Calculated properties

| formula | symmetry | case | experimental value | theory | remark | result |
|---|---|---|---|---|---|---|
| Al4NAs3 | Amm2 | +1% biaxial strain in the (001) plane | - | GGA-PBEsol | doubtful: the average over energy may be far from the value at the Fermi level itself, and can even change the other way | near-Fermi-level density of states (DOS, window half-width ≈ 0.2 eV) 0.134 states/eV per atom |
| Hf2ZnN | P63/mmc | - | - | GGA-PBEsol | - | near-Fermi-level density of states (DOS, window half-width ≈ 0.2 eV) 0.401 states/eV per atom |
| tetragonal CuAu₂Fe | P4/mmm, no. 123 | - | - | LDA | - | near-Fermi-level density of states (DOS, window half-width ≈ 0.2 eV) 0.686 states/eV per atom; mean Fermi velocity ⟨vF⟩ 4.655 10⁵ m/s; DOS spin polarization near EF -55.28 %; largest atomic spin magnetic moment 2.786 μ_B |
| cubic CoTa₇ | Pm3̄, no. 200 | +1.5% (001) biaxial strain | - | r2SCAN-L | - | near-Fermi-level density of states (DOS, window half-width ≈ 0.2 eV) 0.979 states/eV per atom |
| tetragonal AuPd₂Y₂ | P4/mbm, no. 127 | - | - | N12-SX | doubtful | near-Fermi-level density of states (DOS, window half-width ≈ 0.2 eV) 0.373 states/eV per atom |
| cubic Hf₃MgN₄ | Pm3̄m, no. 221 | - | - | r²SCAN | - | near-Fermi-level density of states (DOS, window half-width ≈ 0.2 eV) 0.141 states/eV per atom; VRH shear modulus G 197.6 GPa; aggregate Young's modulus Y (VRH) 475.9 GPa; second-order elastic constant C11 572.2 GPa; second-order elastic constant C12 115.9 GPa; second-order elastic constant C44 179.5 GPa |
| trigonal SnHfSe₂Te₂ | P3̄m1, no. 164 | -3.6% [0001] uniaxial strain, lateral dimensions fixed | - | HSE06+D3(BJ) | - | near-Fermi-level density of states (DOS, window half-width ≈ 0.2 eV) 0.130 states/eV per atom |
| tetragonal Sc₂SbO₂ | I4/mmm, no. 139 | - | - | BLYP | - | near-Fermi-level density of states (DOS, window half-width ≈ 0.2 eV) 0.122 states/eV per atom |
| WMoSn | I4/mmm | +1% biaxial strain in the (001) plane, other dimensions held | - | HSE12s | - | near-Fermi-level density of states (DOS, window half-width ≈ 0.2 eV) 0.238 states/eV per atom; strain energy 5.248 meV atom⁻¹; avg. in-plane stress (+ = tension) 4.492 GPa |
| cubic Pd₇Fe | Fm3̄m, no. 225 | under biaxial strain of +2.25% in the (110) plane, other dimensions fixed | - | GGA-PBEsol | - | near-Fermi-level density of states (DOS, window half-width ≈ 0.2 eV) 1.366 states/eV per atom; DOS spin polarization near EF -35.16 %; largest atomic spin magnetic moment 3.341 μ_B; E_MAE (easy axis > 0) 0.006 meV atom⁻¹; magnetocrystalline anisotropy energy density (positive for an easy axis) 0.062 MJ/m³; atomic orbital magnetic moment (most magnetic element) 0.083 μ_B |
| MnCo2Ge | Fm-3m | at 10 GPa | MnCo2Ge (Fm-3m) at ambient pressure: ordered moment = 3.61 μB (for Mn, spin moment, neutron scattering) | GGA-PBEsol | - | near-Fermi-level density of states (DOS, window half-width ≈ 0.2 eV) 0.303 states/eV per atom; mean Fermi velocity ⟨vF⟩ 5.246 10⁵ m/s; DOS spin polarization near EF 96.51 %; largest atomic spin magnetic moment 2.937 μ_B |
| orthorhombic Au₂InSb(100) surface | Pmmn, no. 59 | d_slab = 8.7 Å | - | LDA | - | near-Fermi-level density of states (DOS, window half-width ≈ 0.2 eV) 0.332 states/eV per atom |
| hexagonal Sc₃Y | P6₃/mmc, no. 194 | - | - | HSE | - | near-Fermi-level density of states (DOS, window half-width ≈ 0.2 eV) 1.577 states/eV per atom |
| rhombohedral WTa₄ | R3̄m, no. 166 | - | - | optB88-vdW | - | near-Fermi-level density of states (DOS, window half-width ≈ 0.2 eV) 1.088 states/eV per atom |
| cubic AlPt₃(311) surface | - | d_slab = 7.0 Å | - | LDA | - | near-Fermi-level density of states (DOS, window half-width ≈ 0.2 eV) 0.719 states/eV per atom |
| TaTiNbMo5 | I4mm | - | - | HSE | - | near-Fermi-level density of states (DOS, window half-width ≈ 0.2 eV) 0.567 states/eV per atom |